Computed values

formula; space group; functional; remark; magnetic moment [μB/formula unit]
ScPtAl; P-62m; r2SCAN meta-GGA; -; 0.00
orthorhombic Y-Ag-Ga compound Y4AgGa3; Imma, No. 74; r2SCAN meta-GGA; the magnetic order is undecided; 0.43
Eu3CdO4; Pm-3m; r2SCAN meta-GGA; another spin order may be lower; 20.63
tetragonal Hf-Au compound HfAu3; I4/mmm, No. 139; r2SCAN meta-GGA; -; 0.00
monoclinic In2HfGeTe6; C2, No. 5; r2SCAN+rVV10; -; 0.00
hexagonal Li-Ba-Pt compound Li2BaPt3; P6/mmm, No. 191; r2SCAN meta-GGA; -; 0.00
Mn2GaGe; Fm-3m; PBEsol+SOC; another spin order may be lower; 5.80
trigonal CuZrTe2 (copper zirconium telluride); P3m1, No. 156; r2SCAN meta-GGA; -; 0.8
tetragonal RbLi2BP2; I4/mmm, No. 139; LAK; -; 0.00
cubic Sr2ZrMnO6 (strontium zirconium manganese oxide); Fm-3m, No. 225; r2SCAN meta-GGA; not the ground state; 3.0
beta-Al2TiO5; -; HSE06 hybrid DFT; -; 0.00
orthorhombic Cu4IrO4 (copper iridium oxide); Immm, No. 71; r2SCAN meta-GGA; the magnetic order is undecided; 0.98
monoclinic Mo2O5Cl2; C2/m, No. 12; r2SCAN+D4; -; 0.00
covellite CuS; P63/mmc, No. 194; optB86b-vdW; -; 0.00
RbMgAs; P63/mmc; r2SCAN+rVV10; -; 0.00
La2Co2Br; P-6m2; r2SCAN meta-GGA; the magnetic order is undecided; 2.62